Calculated properties

According to r²SCAN+rVV10, rhombohedral Cl₆HgRe (R3) has a maximum local magnetic moment of 1.74 Bohr magnetons, a magnetization of 0.00 T and a min(E_non-FM) − EFM of -41 meV per magnetic atom.
According to r2SCAN, LaYIr4Si4 (P4/mmm) has a K0 of 167 GPa.
At the r²SCAN+U+rVV10 level, tetragonal H₈N₂O₈V₃ (P4bm) shows a magnetization of 0.054 T.
At the r2SCAN level, monoclinic Ag₂FO₃V (P2₁/c) shows an E(VB) − E(VB−1) of 0.00 eV.
At the HSE06 level, Mg-site Nd in chalcopyrite As₂MgSi (remark: 4f levels left out) shows an ε(0/+) − Ev of 1.74 eV and an Ec − ε(0/+) of 0.07 eV.
At the r2SCAN level, rhombohedral AsBi₃O₇ (R3m) shows a max. polar LO freq. of 791 cm-1.
At the r²SCANh level, monoclinic Hf₃O₈Sn (P2) shows a calculated lowest direct bandgap of 5.49 eV, a ρ of 8.96 g/cm^3 and an energy relative to competing phases of 34 meV atom⁻¹.
According to r²SCAN+rVV10, monoclinic As₂La₆Sb₃Se (C2/m) has a density of states at the Fermi level of 0.22 per eV per atom.